With MS1, we obtain for Mn$_2$GaC (No. 194) (lattice fixed to that of Mo$_2$GaC) a net spin moment of 1.35 μ_B/atom.
Calculations on the (11-20) surface of BaV2CoO8 (P-3) (7.7 Å film) with r2SCAN+rVV10 yield a net spin moment of 0.19 μ_B/atom.
Calculations on Li2LaCu9 (P4/mbm) with DFT-r2SCAN yield a net spin moment of 0.00 μ_B/atom.
Calculations on Ti2MnAl (F-43m) with DFT-r2SCAN yield a net spin moment of 0.00 μ_B/atom.
With r2SCAN+rVV10, we obtain for Rb$_3$Ce$_3$TiTe$_8$ (No. 166) a net spin moment of 0.00 μ_B/atom.
With HSEsol, we obtain for BaCaGa$_4$O$_8$ (No. 44) a net spin moment of 0.00 μ_B/atom.
Calculations on CuMg$_{14}$FeO$_{16}$ (No. 47) with r2SCAN+U yield a net spin moment of 0.11 μ_B/atom.
Calculations on Rh$_4$Ni (No. 166) with DFT-r2SCAN yield a net spin moment of 0.25 μ_B/atom.
With r2SCAN+rVV10, we obtain for Rb2NiTiS4 (P-1) a net spin moment of 0.00 μ_B/atom.
Calculations on Sc6Cu2Ga (Immm) with DFT-r2SCAN yield a net spin moment of 0.04 μ_B/atom.
Calculations on VMnAl$_2$ (No. 123) with DFT-HSE06 yield a net spin moment of 0.92 μ_B/atom.
Calculations on Ce$_2$Sn$_5$ (No. 65) with DFT-r2SCAN yield a net spin moment of 0.00 μ_B/atom.
Calculations on H<sub>6</sub>MnNa<sub>3</sub> (R-3) with B3PW91 yield a net spin moment of 0.20 μ_B/atom.
Calculations on Cu$_2$MnSiSe$_4$ (No. 121) with PBEsol+SOC yield a net spin moment of 0.62 μ_B/atom.
With r2SCAN+rVV10, we obtain for NaNpCl5 (C2/c) a net spin moment of 0.43 μ_B/atom.
With DFT (LDA), we obtain for CrPt5 (Cmmm) a net spin moment of 0.41 μ_B/atom.
Calculations on cerium fluorosulfide (CeSF) (No. 129) (ε$_{biax}$ = +1.5% in the (001) plane, all other strains zero) with DFT-r2SCAN yield a net spin moment of 0.33 μ_B/atom.
With DFT-HSE06, we obtain for the (010) surface of Ni$_5$Al (No. 59) (t$_{film}$ = 11.1 Å) a net spin moment of 0.51 μ_B/atom.
With optB88-vdW, we obtain for MgCdMn$_4$Te$_6$ (No. 156) (lattice fixed to that of MgCdZn$_4$Te$_6$) a net spin moment of 1.64 μ_B/atom.
With DFT-HSE06, we obtain for perovskite neodymium chromite (remark: 4f moments left out) a net spin moment of 0.00 μ_B/atom.
With r2SCAN+U, we obtain for YCoW2O8 (P2) a net spin moment of 0.00 μ_B/atom.
Calculations on Y$_5$RhIr$_4$ (No. 123) with DFT-r2SCAN yield a net spin moment of 0.00 μ_B/atom.
Calculations on NiZn2 (Immm) with DFT-r2SCAN yield a net spin moment of 0.00 μ_B/atom.
Calculations on Li$_2$CaUCl$_8$ (No. 2) with r2SCAN+U yield a net spin moment of 0.17 μ_B/atom.
Calculations on CdSnSb2 (I-42d) with r2SCAN+rVV10 yield a net spin moment of 0.00 μ_B/atom.
Calculations on antiperovskite tetracobalt nitride (biaxially strained by +0.75% in the (001) plane) with PBEsol+SOC yield a net spin moment of 1.24 μ_B/atom.
Calculations on Hf$_3$NbS$_8$ (No. 166) with r2SCAN+rVV10 yield a net spin moment of 0.00 μ_B/atom.
Calculations on NaCeGe2N4 (I-4) with DFT-r2SCAN (remark: the magnetic order is undecided) yield a net spin moment of 0.12 μ_B/atom.
Calculations on PbMg$_2$O$_4$ (No. 74) with HSEsol yield a net spin moment of 0.00 μ_B/atom.
Calculations on NiPd$_2$O$_3$ (No. 40) with r2SCAN+U yield a net spin moment of 0.00 μ_B/atom.
Calculations on BiSbF (No. 2) with r2SCAN+rVV10 yield a net spin moment of 0.00 μ_B/atom.
With DFT-r2SCAN, we obtain for Ni5B3 (P4/ncc) a net spin moment of 0.00 μ_B/atom.